Computed values

r2SCAN predicts that CdLiNaGeO<sub>4</sub> [Pc] has a unit cell volume of 207.5 Å³ and a number of formula units Z of 2.
MACE-MPA-0 (machine-learned potential) gives TlRbI<sub>2</sub> [R3m] a unit cell volume (hexagonal axes, Z = 3) of 585.5 Å³ and a volume per atom of 48.79 Å³.
PBE predicts that Al<sub>4</sub>Pt<sub>4</sub>Ni<sub>4</sub>Ca [I4/mmm] has a cell volume (26 atoms) of 388.4 Å³ and a volume per atom of 14.94 Å³.
r2SCAN+rVV10 gives beta-sodium ferrite a unit cell volume (16 atoms) of 212.5 Å³.
rSCAN predicts that galena (lead sulfide) [Fm-3m] has a unit-cell volume (Z = 4) of 212.3 Å³.
r2SCAN+D4 gives BiSbS<sub>3</sub> [Pnma] a unit cell volume (20 atoms) of 504.4 Å³.
r2SCAN predicts that Cd<sub>2</sub>CaCs<sub>2</sub>S<sub>4</sub> [C2/m] has a cell volume of 527.2 Å³, a number of formula units Z of 2 and a volume per atom of 29.29 Å³.
Stillinger-Weber (force field) predicts that Cd<sub>8</sub>S<sub>4</sub>Se<sub>3</sub>Te [Pm] has a unit cell volume of 430.9 Å³, a number of formula units Z of 1 and a volume per atom of 26.93 Å³.